| compound | space group | theory | R at λ = 450 nm [%] | R at λ = 550 nm [%] | R at λ = 633 nm [%] | R at λ = 650 nm [%] |
|---|---|---|---|---|---|---|
| VNiB | Cmcm | DFT (r2SCAN) | 59 | 57 | 56 | 57 |
| Au2Sb3 | R-3m | r²SCAN+rVV10 | 84 | 85 | 85 | 85 |
| PtIrRh$_{4}$Ni$_{2}$ | P4/mmm, #123 | DFT (r2SCAN) | 73 | 78 | 77 | 77 |
| IrNbSi | P2$_{1}$/m, #11 | DFT (r2SCAN) | 52 | 55 | 56 | 56 |
| YB | Cmcm | r²SCAN+rVV10 | 36 | 43 | 48 | 49 |
| SrAlP$_{2}$O$_{8}$ | P$\bar{3}$m1, #164 | DFT (r2SCAN) | 2 | 3 | 3 | 3 |
| CuIrTi$_{6}$ | I4/mmm, #139 | DFT (r2SCAN) | 52 | 55 | 60 | 60 |
| beta1-AlCu$_{3}$ | Fm$\bar{3}$m, #225 | DFT (r2SCAN) | 35 | 89 | 95 | 95 |
| ZrY$_{2}$ | I4/mmm, #139 | DFT (r2SCAN) | 51 | 55 | 56 | 57 |
| ordered Sn$_{3}$AsSe$_{1.5}$S$_{0.5}$ | C2/m, #12 | r²SCAN+rVV10 | 67 | 69 | 64 | 63 |
| AlPtZr$_{4}$ | I422, #97 | DFT (r2SCAN) | 55 | 56 | 61 | 62 |
| Ba2CaSn6 | P-3m1 | DFT (r2SCAN) | 60 | 58 | 57 | 57 |
| AuInZrTe3 | Cmcm | r²SCAN+rVV10 | 48 | 48 | 50 | 50 |
| Cu$_{3}$PtBa$_{2}$Sb$_{4}$ | P$\bar{4}$m2, #115 | DFT (r2SCAN) | 46 | 40 | 37 | 37 |
| NdRu4B4 | I41/acd | DFT (r2SCAN) | 53 | 56 | 57 | 57 |
| Ga$_{6}$Au$_{2}$LaBa$_{3}$ | P6/mmm, #191 | DFT (r2SCAN) | 34 | 52 | 53 | 54 |